Computed values

According to r²SCAN, FePd4Au5 (space group C2/m) has a principal EFG component Vzz at the Fe site of -4.61 ×10²¹ V/m² and an iron electric field gradient (EFG) asymmetry parameter of 0.43.
According to r²SCAN, TiPd5Ge (space group P4/mmm) has a principal EFG component Vzz at the Ti site of 0.11 ×10²¹ V/m², a titanium electric field gradient (EFG) asymmetry parameter of 0.00, an absolute value of the nuclear quadrupole coupling constant of titanium of 0.645 MHz, a highest-frequency Ti NQR line of 0.138 MHz, a principal EFG component Vzz at the Ge site of 0.39 ×10²¹ V/m² and a germanium electric field gradient (EFG) asymmetry parameter of 0.00.
According to r2SCAN+U, LaCrTiO6 (space group P-31c) has a principal EFG component Vzz at the La site of -6.48 ×10²¹ V/m², a lanthanum electric field gradient (EFG) asymmetry parameter of 0.00, an absolute value of the nuclear quadrupole coupling constant of lanthanum of 32.3 MHz, a highest-frequency La NQR line of 6.92 MHz, a principal EFG component Vzz at the Cr site of -11.5 ×10²¹ V/m² and a chromium electric field gradient (EFG) asymmetry parameter of 0.00.
According to r2SCAN+rVV10, NiIrBi₆ (space group C2/m, monoclinic) has a principal EFG component Vzz at the Ni site of 0.96 ×10²¹ V/m², a nickel electric field gradient (EFG) asymmetry parameter of 0.89, an absolute value of the nuclear quadrupole coupling constant of nickel of 3.77 MHz and a highest-frequency Ni NQR line of 2.12 MHz.
At the r²SCAN level, Ag₃Au₃Zn₁₀ (space group P6̄2m, hexagonal) shows a principal EFG component Vzz at the Ag site of -2.41 ×10²¹ V/m².
According to r2SCAN+rVV10, KNaTlCl3 (space group P21/m) has a principal EFG component Vzz at the K site of 0.53 ×10²¹ V/m², a potassium electric field gradient (EFG) asymmetry parameter of 0.55, an absolute value of the nuclear quadrupole coupling constant of potassium of 0.774 MHz, a highest-frequency K NQR line of 0.406 MHz, a principal EFG component Vzz at the Na site of 0.87 ×10²¹ V/m² and a sodium electric field gradient (EFG) asymmetry parameter of 0.81.
At the r²SCAN level, LiLa₄CuO₈ (space group Cmmm, orthorhombic) shows a principal EFG component Vzz at the Li site of 0.134 ×10²¹ V/m², a lithium electric field gradient (EFG) asymmetry parameter of 0.06, an absolute value of the nuclear quadrupole coupling constant of lithium of 0.129 MHz, a highest-frequency Li NQR line of 0.065 MHz, a principal EFG component Vzz at the Cu site of -17.0 ×10²¹ V/m² and a copper electric field gradient (EFG) asymmetry parameter of 0.01.
According to r2SCAN+rVV10, SnTe3 (space group Cmcm) has a principal EFG component Vzz at the Sn site of -2.57 ×10²¹ V/m² and a tin electric field gradient (EFG) asymmetry parameter of 0.01.
According to r²SCAN, NbMoCo₆ (space group Pmm2, orthorhombic) has a principal EFG component Vzz at the Nb site of -1.50 ×10²¹ V/m², a niobium electric field gradient (EFG) asymmetry parameter of 0.58, an absolute value of the nuclear quadrupole coupling constant of niobium of 11.6 MHz, a highest-frequency Nb NQR line of 1.89 MHz, a principal EFG component Vzz at the Mo site of 1.20 ×10²¹ V/m² and a molybdenum electric field gradient (EFG) asymmetry parameter of 0.75.
According to r²SCAN, RaPd(SeO₃)₂ (space group C2/c, monoclinic) has a principal EFG component Vzz at the Ra site of -13.4 ×10²¹ V/m², a radium electric field gradient (EFG) asymmetry parameter of 0.35, a principal EFG component Vzz at the Se site of -34.0 ×10²¹ V/m² and a selenium electric field gradient (EFG) asymmetry parameter of 0.11.
At the r²SCAN level, SrZn₂AsN (space group Cmcm, orthorhombic) shows a principal EFG component Vzz at the Sr site of 11.4 ×10²¹ V/m², a strontium electric field gradient (EFG) asymmetry parameter of 0.45, an absolute value of the nuclear quadrupole coupling constant of strontium of 84.3 MHz, a highest-frequency Sr NQR line of 13.8 MHz, a principal EFG component Vzz at the Zn site of -8.05 ×10²¹ V/m² and a zinc electric field gradient (EFG) asymmetry parameter of 0.02.
At the r2SCAN+rVV10 level, SrEuAu2Sb2 (space group P-3m1) shows a principal EFG component Vzz at the Sb site of -23.4 ×10²¹ V/m², an antimony electric field gradient (EFG) asymmetry parameter of 0.00, an absolute value of the nuclear quadrupole coupling constant of antimony of 308 MHz and a highest-frequency Sb NQR line of 92.3 MHz.
According to r²SCAN, Al₂CS (space group I4̄2d, tetragonal) has a principal EFG component Vzz at the Al site of -6.56 ×10²¹ V/m², an aluminum electric field gradient (EFG) asymmetry parameter of 0.49, an absolute value of the nuclear quadrupole coupling constant of aluminum of 23.2 MHz, a highest-frequency Al NQR line of 6.69 MHz, a principal EFG component Vzz at the C site of 0.23 ×10²¹ V/m² and a carbon electric field gradient (EFG) asymmetry parameter of 0.00.
At the r2SCAN+U level, Ba2La2NiW2O12 (space group R-3m) shows a principal EFG component Vzz at the Ba site of 2.23 ×10²¹ V/m², a barium electric field gradient (EFG) asymmetry parameter of 0.00, an absolute value of the nuclear quadrupole coupling constant of barium of 12.7 MHz, a highest-frequency Ba NQR line of 6.35 MHz, a principal EFG component Vzz at the La site of -9.90 ×10²¹ V/m² and a lanthanum electric field gradient (EFG) asymmetry parameter of 0.00.
At the r²SCAN level, TaIr₂Zn (space group Pmmm, orthorhombic) shows a principal EFG component Vzz at the Ta site of 8.31 ×10²¹ V/m², an absolute value of the nuclear quadrupole coupling constant of tantalum of 637 MHz, a highest-frequency Ta NQR line of 136 MHz, a principal EFG component Vzz at the Zn site of 1.94 ×10²¹ V/m² and a zinc electric field gradient (EFG) asymmetry parameter of 0.18.
According to r2SCAN+rVV10, C₁₀H₁₁NO₄ (space group P1̄, triclinic) has a principal EFG component Vzz at the N site of -2.51 ×10²¹ V/m², a nitrogen electric field gradient (EFG) asymmetry parameter of 0.03, an absolute value of the nuclear quadrupole coupling constant of nitrogen of 1.24 MHz and a highest-frequency N NQR line of 0.941 MHz.
According to r²SCAN, V₃Cr₂Pd (space group P4/mmm, tetragonal) has a principal EFG component Vzz at the Cr site of 1.57 ×10²¹ V/m², a chromium electric field gradient (EFG) asymmetry parameter of 0.00, an absolute value of the nuclear quadrupole coupling constant of chromium of 5.69 MHz, a highest-frequency Cr NQR line of 2.84 MHz, a principal EFG component Vzz at the Pd site of -4.78 ×10²¹ V/m² and a palladium electric field gradient (EFG) asymmetry parameter of 0.00.
At the r²SCAN level, Ni₄Pd₂Pt₃ (space group C2/m, monoclinic) shows a principal EFG component Vzz at the Pd site of -1.24 ×10²¹ V/m², a palladium electric field gradient (EFG) asymmetry parameter of 0.46, an absolute value of the nuclear quadrupole coupling constant of palladium of 19.7 MHz and a highest-frequency Pd NQR line of 5.70 MHz.
At the r²SCAN level, Pd8Bi (space group I4/mmm) shows a principal EFG component Vzz at the Bi site of 4.92 ×10²¹ V/m², a bismuth electric field gradient (EFG) asymmetry parameter of 0.00, an absolute value of the nuclear quadrupole coupling constant of bismuth of 50.2 MHz and a highest-frequency Bi NQR line of 8.36 MHz.
According to r2SCAN+U, FrCr(SeO4)2 (space group R-3) has a principal EFG component Vzz at the Fr site of 11.6 ×10²¹ V/m², a francium electric field gradient (EFG) asymmetry parameter of 0.00, a principal EFG component Vzz at the Cr site of -0.88 ×10²¹ V/m², a chromium electric field gradient (EFG) asymmetry parameter of 0.00, an absolute value of the nuclear quadrupole coupling constant of chromium of 3.19 MHz and a highest-frequency Cr NQR line of 1.59 MHz.
According to r2SCAN+rVV10, RbLiSnSb₂ (space group I4̄m2, tetragonal) has a principal EFG component Vzz at the Rb site of -0.20 ×10²¹ V/m², a rubidium electric field gradient (EFG) asymmetry parameter of 0.00, an absolute value of the nuclear quadrupole coupling constant of rubidium of 0.652 MHz, a highest-frequency Rb NQR line of 0.326 MHz, a principal EFG component Vzz at the Li site of -0.09 ×10²¹ V/m² and a lithium electric field gradient (EFG) asymmetry parameter of 0.00.
According to r²SCAN, V2MoSi6 (space group C222) has a principal EFG component Vzz at the V site of -2.56 ×10²¹ V/m², a vanadium electric field gradient (EFG) asymmetry parameter of 0.21, an absolute value of the nuclear quadrupole coupling constant of vanadium of 3.22 MHz, a highest-frequency V NQR line of 0.687 MHz, a principal EFG component Vzz at the Mo site of -3.94 ×10²¹ V/m² and a molybdenum electric field gradient (EFG) asymmetry parameter of 0.10.
At the r²SCAN level, Zn₂SnSiAs₄ (space group I4̄, tetragonal) shows a principal EFG component Vzz at the Sn site of -0.87 ×10²¹ V/m², a tin electric field gradient (EFG) asymmetry parameter of 0.00, a principal EFG component Vzz at the Si site of 0.21 ×10²¹ V/m², a silicon electric field gradient (EFG) asymmetry parameter of 0.00, a principal EFG component Vzz at the As site of -15.0 ×10²¹ V/m² and an arsenic electric field gradient (EFG) asymmetry parameter of 0.75.
According to r2SCAN+U, CuFe3(PO4)4 (space group Pm) has a principal EFG component Vzz at the Cu site of -18.7 ×10²¹ V/m², a copper electric field gradient (EFG) asymmetry parameter of 0.51, an absolute value of the nuclear quadrupole coupling constant of copper of 99.7 MHz and a highest-frequency Cu NQR line of 52.0 MHz.
According to r²SCAN, Mn6CoNi (space group P4/mmm) has a principal EFG component Vzz at the Co site of -2.65 ×10²¹ V/m², a cobalt electric field gradient (EFG) asymmetry parameter of 0.30, an absolute value of the nuclear quadrupole coupling constant of cobalt of 26.9 MHz, a highest-frequency Co NQR line of 5.71 MHz, a principal EFG component Vzz at the Ni site of -4.72 ×10²¹ V/m² and a nickel electric field gradient (EFG) asymmetry parameter of 0.13.
At the r²SCAN level, RhAg4Zn5 (space group P4/mmm) shows a principal EFG component Vzz at the Rh site of 3.59 ×10²¹ V/m² and a rhodium electric field gradient (EFG) asymmetry parameter of 0.00.
At the r²SCAN level, W₂MoNiB₃ (space group Cmcm, orthorhombic) shows a principal EFG component Vzz at the Ni site of 2.29 ×10²¹ V/m², a nickel electric field gradient (EFG) asymmetry parameter of 0.94, an absolute value of the nuclear quadrupole coupling constant of nickel of 8.97 MHz and a highest-frequency Ni NQR line of 5.11 MHz.
According to r2SCAN+rVV10, RbTlGeI4 (space group I4mm) has a principal EFG component Vzz at the Rb site of -0.88 ×10²¹ V/m², a rubidium electric field gradient (EFG) asymmetry parameter of 0.00, an absolute value of the nuclear quadrupole coupling constant of rubidium of 2.83 MHz, a highest-frequency Rb NQR line of 1.42 MHz, a principal EFG component Vzz at the Tl site of -14.5 ×10²¹ V/m² and a thallium electric field gradient (EFG) asymmetry parameter of 0.00.
According to r²SCAN, Ca2Zn (space group C2/m) has a principal EFG component Vzz at the Zn site of -4.28 ×10²¹ V/m², a zinc electric field gradient (EFG) asymmetry parameter of 0.53, an absolute value of the nuclear quadrupole coupling constant of zinc of 12.6 MHz and a highest-frequency Zn NQR line of 3.61 MHz.
According to r2SCAN+rVV10, C₁₇H₁₅ClO₃S (space group P1̄, triclinic) has a principal EFG component Vzz at the S site of 1.59 ×10²¹ V/m², a sulfur electric field gradient (EFG) asymmetry parameter of 0.34, an absolute value of the nuclear quadrupole coupling constant of sulfur of 2.67 MHz, a highest-frequency S NQR line of 1.36 MHz, a principal EFG component Vzz at the Cl site of 34.6 ×10²¹ V/m² and a chlorine electric field gradient (EFG) asymmetry parameter of 0.08.
According to r2SCAN+rVV10, La₃Pd₃Te₄ (space group I4̄3d, cubic) has a principal EFG component Vzz at the La site of 4.47 ×10²¹ V/m², a lanthanum electric field gradient (EFG) asymmetry parameter of 0.00, an absolute value of the nuclear quadrupole coupling constant of lanthanum of 22.3 MHz, a highest-frequency La NQR line of 4.77 MHz, a principal EFG component Vzz at the Pd site of -2.81 ×10²¹ V/m² and a palladium electric field gradient (EFG) asymmetry parameter of 0.00.
According to r2SCAN+rVV10, La₇SbS₅ (space group Cmcm, orthorhombic) has a principal EFG component Vzz at the Sb site of -10.5 ×10²¹ V/m², an antimony electric field gradient (EFG) asymmetry parameter of 0.44, an absolute value of the nuclear quadrupole coupling constant of antimony of 137 MHz and a highest-frequency Sb NQR line of 39.8 MHz.